## Ba4Ir3NbO12 (space group R-3m), at 300 K
r²SCAN results
phonon thermal conductivity (κ_ph): 4.4 W/m·K
isotopically pure lattice thermal conductivity: 4.4 W/m·K
lattice thermal conductivity at a grain size of 100 nm: 3.4 W/m·K
thermal diffusivity due to phonons: 1.8 mm²/s
constant-volume volumetric heat capacity ρc_v: 2.41 MJ/(m³ K)
heat-capacity-weighted relative anharmonic linewidth (% of phonon frequency): 1.4

## FeB-type TiSi (space group Pnma), +2.25% shear strain between [001] and [010]
HSE12s results
DOS near E_F (about ±0.2 eV): 0.214 states/eV per atom